Task: estimate the DFT-r2SCAN result for 1T-PdSe<sub>2</sub>.
Answer: volume of the conventional unit cell 61.55 Å³ and number of formula units Z 1

Q: What does MS1 give for Zn<sub>5</sub>STe<sub>4</sub> (I-4m2)?
A: The volume of the conventional unit cell is 531.8 Å³ and the number of formula units Z is 2.

Q: What does r2SCAN+rVV10 give for AgK<sub>3</sub>Cl<sub>2</sub> (P-3m1)?
A: The volume of the conventional unit cell (6 atoms) is 197.6 Å³.

Q: What does DFT (LDA) give for Sn<sub>2</sub>SbI (P-6m2)?
A: The volume of the conventional unit cell is 129.3 Å³ and the number of atoms in the cell is 4.

Q: What does DFT-r2SCAN give for Mg3Au2Zn2 (Cmmm)?
A: The volume of the conventional unit cell is 239.5 Å³ and the number of atoms in the cell is 14.

Task: estimate the DFT-r2SCAN result for pyrite-type PdS<sub>2</sub> (Pa-3).
Answer: volume of the conventional unit cell 208.2 Å³ and number of formula units Z 4

Task: estimate the DFT-r2SCAN result for ZnHf<sub>2</sub>C (Cmcm).
Answer: volume of the conventional unit cell (16 atoms) 250.2 Å³

Q: What does MACE-MPA-0 (machine-learned potential) give for Ru<sub>2</sub>SrCaO<sub>6</sub> (Fm-3m)?
A: The volume of the conventional unit cell is 496.5 Å³, the number of formula units Z is 4 and the volume per atom is 12.41 Å³.

Task: estimate the DFT-r2SCAN result for Si4GeSn3 (P2).
Answer: volume of the conventional unit cell 203.9 Å³ and number of formula units Z 1

Task: estimate the DFT-HSE06 result for GaCd<sub>2</sub>CuS<sub>4</sub> (Cm).
Answer: volume of the conventional unit cell (16 atoms) 368.2 Å³

Q: What does DFT-PBE give for VNbP<sub>2</sub> (Imm2)?
A: The volume of the conventional unit cell (Z = 2) is 117.5 Å³ and the volume per atom is 14.69 Å³.

Task: estimate the r2SCAN+rVV10 result for rock-salt SrSe (Fm-3m).
Answer: volume of the conventional unit cell 243.1 Å³, number of atoms in the cell 8 and volume per atom 30.39 Å³

Task: estimate the DFT-PBEsol result for HgPdTl<sub>2</sub>F<sub>6</sub> (C2/m).
Answer: volume of the conventional unit cell 348.4 Å³ and number of atoms in the cell 20

Task: estimate the DFT-PBEsol result for LaSbO<sub>4</sub> (I4<sub>1</sub>/a).
Answer: volume of the conventional unit cell 338.5 Å³ and number of atoms in the cell 24

Task: estimate the SevenNet-l3i5 (machine-learned potential) result for AlZn<sub>2</sub> (Immm) (remark: doubtful: it relaxed to a cell whose proportions differ from the given one's by over 8%).
Answer: volume of the conventional unit cell 95.75 Å³, number of atoms in the cell 6 and volume per atom 15.96 Å³

Q: What does MACE-MPA-0 (machine-learned potential) give for Ir<sub>4</sub>YSrC<sub>4</sub> (F222)?
A: The volume of the conventional unit cell (40 atoms) is 569.0 Å³ and the volume per atom is 14.23 Å³.